Computed values

With r²SCAN + SOC, we obtain for AlC3NH8Cl2 (space group P-1) a valence spin splitting of 0.00 meV, a valence spin splitting coefficient α of 0.00 eV Å, a conduction spin splitting of 0.00 meV and a conduction spin splitting coefficient α of 0.00 eV Å.
Calculations on RbNaMgTe2 (space group I-4m2) with r²SCAN + SOC yield a valence spin splitting of 130 meV, a conduction spin splitting of 0.00 meV and a conduction spin splitting coefficient α of 0.08 eV Å.